Crystal; Space group; Case; Theory; Remark; Formation enthalpy [eV atom⁻¹]
Hf2ReCu; Fm-3m; -; r²SCAN; -; -0.30
EuAg2Si2; I4/mmm; -; r²SCAN; -; -0.38
Sc3GaO; Pm-3m; -; r²SCAN; -; -1.66
TiWS3Se; P3m1; -; GGA-PBEsol; doubtful: it includes the strain energy of another functional's geometry; -0.98
DyRe2; P6_3/mmc; -; r²SCAN; -; -0.26
MgSc2In; P4/mmm; -; HSE06; -; -0.35
Sc2Pd4CuSn; R-3m; -; r²SCAN; -; -0.75
ordered LiAlSe0.5S1.5; P1; P1 ordering, 58% unlike pairs; BLYP; doubtful: it includes the strain energy of another functional's geometry; -1.33